Computed values

| formula | space group | method | remark | result |
|---|---|---|---|---|
| LiDySe2 | R-3m | DFT-PBEsol | other calculations of this phase find no net moment | total magnetic moment per formula unit 5.00 μB |
| Y2HfS5 | Pnma | DFT-r2SCAN | - | total spin moment 0.00 μB per formula unit |
| CoNi2RuCu3 | Imm2 | DFT-r2SCAN | another spin order may be lower | net moment 3.74 μB/formula unit |
| Rb2CuCoCl6 | C2/m | r2SCAN+U | - | net moment per formula unit 2.0 μB |
| AlSiS3 | C2/m | r2SCAN+rVV10 | - | net moment 0.00 μB/formula unit |
| Ba2NiAlN3 | Pmc2_1 | DFT-r2SCAN | - | total spin moment 0.00 μB/formula unit |
| Cu2BeGeS4 | Pmn2_1 | DFT-HSE06 | - | total spin moment per formula unit 0.00 μB |
| Cr2SSe2 | R-3m | r2SCAN-L | another spin order may be lower | net magnetic moment per formula unit 6.0 μB |
| V3ReC3 | I-43m | DFT-r2SCAN | - | magnetic moment 0.00 μB/formula unit |
| Pt5Ga2Al | Pbam | DFT-r2SCAN | - | magnetic moment 0.00 μB/formula unit |
| RbK(N3)2 | P4/nbm | DFT-r2SCAN | - | net moment 0.00 μB/formula unit |
| Ti2O3F2 | Immm | DFT-r2SCAN | - | magnetic moment 0.00 μB per formula unit |
| KLi7Ni2O6 | C2/m | PBE+U | - | magnetic moment per formula unit 0.00 μB |
| Ba2Ca4Rh | I4/mmm | DFT-r2SCAN | - | magnetic moment 1.04 μB per formula unit |
| Sc3GaS | Cmcm | DFT-r2SCAN | the magnetic order is undecided | magnetic moment 0.27 μB/formula unit |
| MgO | Fm-3m | DFT-r2SCAN | - | net moment per formula unit 0.00 μB |
| LiInSe2 | Pna21 | r2SCAN+rVV10 | - | total spin moment 0.00 μB/formula unit |
| LiGaS2 | Pna2_1 | r2SCAN+rVV10 | - | net moment 0.00 μB per formula unit |
| V3CoNi3Si5 | R3m | BEEF-vdW | another spin order may be lower | net moment 1.26 μB per formula unit |
| NiAs-type PtBi | P6_3/mmc | vdW-DF-cx | - | total magnetic moment 0.00 μB per formula unit |
| K2AgBi | Cmcm | DFT-HSE06 | - | net moment 0.00 μB/formula unit |
| SiPNCl6 | P1 | r2SCAN+D4 | - | net moment per formula unit 0.00 μB |
| V2C | P4_2/mnm | DFT-r2SCAN | - | net moment 0.00 μB per formula unit |
| YTiNbO6 | P2_1/c | DFT-r2SCAN | - | net moment 0.00 μB per formula unit |
| Nb4GaC3 | P63/mmc | DFT-r2SCAN | - | total magnetic moment per formula unit 0.00 μB |
| Bi2OS2 | P4/nmm | rev-vdW-DF2 | - | net magnetic moment 0.00 μB/formula unit |
| AgBiCuF6 | C2/c | DFT-r2SCAN | - | total magnetic moment 0.00 μB/formula unit |
| CsGdHgSe3 | Cmcm | revPBE+D3 | in its own antiferromagnetic order | total spin moment 0.00 μB/formula unit |
| CaCd2Sb2 | P-3m1 | DFT-r2SCAN | - | total spin moment 0.00 μB/formula unit |
| Co3In2P4 | I4/mmm | r2SCAN+rVV10 | - | magnetic moment 0.00 μB/formula unit |
| LuHfTaN4 | P2_1/c | DFT-r2SCAN | - | total spin moment per formula unit 0.00 μB |
| Ag2Cr2TiS6 | P-31m | DFT-r2SCAN | - | magnetic moment 0.00 μB/formula unit |